DFT results

| crystal | symmetry | case | theory | result |
|---|---|---|---|---|
| FeGaAl | I4mm | - | GGA-PBEsol | heat of formation -0.3 eV atom⁻¹ |
| La4RhPt | C2/c | - | r2SCAN meta-GGA | shortest La–Rh bond length 2.72 angstrom; shortest La–Pt bond length 2.87 angstrom |
| W3MoS4Te4 | P3m1 | biaxial ε_∥ = -1%, (0001) plane | rVV10 | strain-induced change in total energy 2.756 meV/atom; avg. in-plane stress (+ = tension) -1.999 GPa |
| CuNbTe2 | P2_1/m | (0 0 1) face, outermost layer Cu, subsurface Te | r2SCAN meta-GGA | surface energy σ 0.5 J/m^2 |